| formula | space group | method | result |
|---|---|---|---|
| Y2Co4GaGe3 | P-4m2, tetragonal | DFT (r2SCAN) | convex hull distance ΔE_hull 69 meV atom⁻¹; cohesion energy 4.63 eV/atom; electronic DOS g(EF) 0.71 per eV per atom; band-structure Sommerfeld coefficient γ_band 16.8 mJ/(mol K²); calculated density 7.37 g/cm3 |
| HfFeNiAl | F-43m, cubic | DFT (r2SCAN) | convex hull distance ΔE_hull 88 meV atom⁻¹; cohesion energy 5.25 eV/atom; electronic DOS g(EF) 0.42 per eV per atom; band-structure Sommerfeld coefficient γ_band 4.00 mJ/(mol K²); calculated density 9.58 g/cm3; DFT+SOC formation energy -0.434 eV/atom |